Computed values

According to r2SCAN, ZnGa₂TiO₆ (space group Cm) (spin polarization neglected) has an energy of formation of -2.36 eV/atom.

At the r2SCAN + spin-orbit coupling level, Rh₂VSi (space group Cmcm) shows a magnetic anisotropy constant of 0.33 MJ/m³ and a magnetic anisotropy energy of 0.11 meV per magnetic atom.

At the PET-OMAD-S+D3(BJ) (machine-learned potential) level, cubic titanium disulfide (space group Fd3̄m) shows an energy of formation of -1.46 eV/atom. In experiments on TiS2 (hexagonal, P-3m1), the formation enthalpy is -1.406 eV/atom (298 K).

According to r2SCAN+U, CaFeO3 (space group Imma) has a magnetisation of 0.87 T and a spin polarisation at Fermi level of 100 %.